Calculated properties

With DFT-r2SCAN, we obtain for monoclinic intermetallic FeNi3Rh2 (space group C2/m) a ħω_p of 4.75 eV, an rms band velocity at the Fermi level of 3.62 ×10⁵ m/s, a ρ·λ of 9.57 ×10⁻¹⁶ Ω m², a lowest Drude plasma frequency of 3.86 eV, a maximum Drude plasma frequency of 5.94 eV and a product of bulk resistivity and mean free path (ρ0λ) along the optimal axis of 6.23 ×10⁻¹⁶ Ω m². With DFT-r2SCAN, we obtain for orthorhombic hafnium zirconium nitride (Hf6Zr3N) (space group Cmc2_1) a ħω_p of 2.64 eV, an rms band velocity at the Fermi level of 3.00 ×10⁵ m/s, a ρ·λ of 22.3 ×10⁻¹⁶ Ω m², a lowest Drude plasma frequency of 2.25 eV, a maximum Drude plasma frequency of 3.19 eV and a product of bulk resistivity and mean free path (ρ0λ) along the optimal axis of 15.5 ×10⁻¹⁶ Ω m². With DFT-r2SCAN, we obtain for orthorhombic ordered TiGe1.5Si0.5 (space group Pmma) a ħω_p of 2.96 eV, an rms band velocity at the Fermi level of 4.61 ×10⁵ m/s, a ρ·λ of 27.1 ×10⁻¹⁶ Ω m², a lowest Drude plasma frequency of 1.88 eV, a maximum Drude plasma frequency of 3.46 eV and a product of bulk resistivity and mean free path (ρ0λ) along the optimal axis of 20.3 ×10⁻¹⁶ Ω m². Calculations on Ti2CrCoRh2Al2 (space group P-4m2) with DFT-r2SCAN yield a ħω_p of 0.89 eV, an rms band velocity at the Fermi level of 1.51 ×10⁵ m/s, a ρ·λ of 107 ×10⁻¹⁶ Ω m², a lowest Drude plasma frequency of 0.86 eV, a maximum Drude plasma frequency of 0.91 eV and a product of bulk resistivity and mean free path (ρ0λ) along the optimal axis of 102 ×10⁻¹⁶ Ω m². Calculations on Ag3CrCl2F6 (space group C2/m) with r²SCAN+U yield a ħω_p of 0.91 eV, an rms band velocity at the Fermi level of 1.50 ×10⁵ m/s, a ρ·λ of 96.9 ×10⁻¹⁶ Ω m², a lowest Drude plasma frequency of 0.63 eV, a maximum Drude plasma frequency of 1.29 eV and a product of bulk resistivity and mean free path (ρ0λ) along the optimal axis of 52.2 ×10⁻¹⁶ Ω m². With DFT-r2SCAN, we obtain for tetragonal intermetallic Ni9Zn2Al (space group P4/mmm) a ħω_p of 4.67 eV, an rms band velocity at the Fermi level of 3.71 ×10⁵ m/s, a ρ·λ of 10.3 ×10⁻¹⁶ Ω m², a lowest Drude plasma frequency of 4.32 eV, a maximum Drude plasma frequency of 4.83 eV and a product of bulk resistivity and mean free path (ρ0λ) along the optimal axis of 9.56 ×10⁻¹⁶ Ω m². With DFT-r2SCAN, we obtain for EuScIn6 (space group P4/mmm) a ħω_p of 4.29 eV, an rms band velocity at the Fermi level of 5.85 ×10⁵ m/s, a ρ·λ of 17.3 ×10⁻¹⁶ Ω m², a lowest Drude plasma frequency of 4.28 eV, a maximum Drude plasma frequency of 4.31 eV and a product of bulk resistivity and mean free path (ρ0λ) along the optimal axis of 17.1 ×10⁻¹⁶ Ω m². Calculations on rhombohedral silver tin selenide (Ag4Sn2Se5) (space group R-3m) with r²SCAN+rVV10 yield a ħω_p of 2.45 eV, an rms band velocity at the Fermi level of 3.44 ×10⁵ m/s, a ρ·λ of 30.3 ×10⁻¹⁶ Ω m², a lowest Drude plasma frequency of 1.21 eV, a maximum Drude plasma frequency of 2.87 eV and a product of bulk resistivity and mean free path (ρ0λ) along the optimal axis of 22.5 ×10⁻¹⁶ Ω m². Calculations on B2 RhAl (space group Pm-3m) with DFT-r2SCAN yield a ħω_p of 5.06 eV, an rms band velocity at the Fermi level of 7.73 ×10⁵ m/s and a ρ·λ of 17.3 ×10⁻¹⁶ Ω m². With DFT-r2SCAN, we obtain for orthorhombic ordered Sr1.5Ca1.5Ga2 (space group Amm2) a ħω_p of 2.56 eV, an rms band velocity at the Fermi level of 3.10 ×10⁵ m/s, a ρ·λ of 25.3 ×10⁻¹⁶ Ω m², a lowest Drude plasma frequency of 2.09 eV, a maximum Drude plasma frequency of 2.94 eV and a product of bulk resistivity and mean free path (ρ0λ) along the optimal axis of 21.1 ×10⁻¹⁶ Ω m². With DFT-r2SCAN, we obtain for Ti3TaZn (space group C2/m) a ħω_p of 1.60 eV, an rms band velocity at the Fermi level of 1.36 ×10⁵ m/s, a ρ·λ of 28.9 ×10⁻¹⁶ Ω m², a lowest Drude plasma frequency of 1.50 eV, a maximum Drude plasma frequency of 1.66 eV and a product of bulk resistivity and mean free path (ρ0λ) along the optimal axis of 27.4 ×10⁻¹⁶ Ω m². Calculations on orthorhombic lanthanum copper silicide (La2Cu3Si3) (space group Amm2) with DFT-r2SCAN yield a ħω_p of 3.33 eV, an rms band velocity at the Fermi level of 4.89 ×10⁵ m/s, a ρ·λ of 25.0 ×10⁻¹⁶ Ω m², a lowest Drude plasma frequency of 2.87 eV, a maximum Drude plasma frequency of 3.77 eV and a product of bulk resistivity and mean free path (ρ0λ) along the optimal axis of 20.7 ×10⁻¹⁶ Ω m².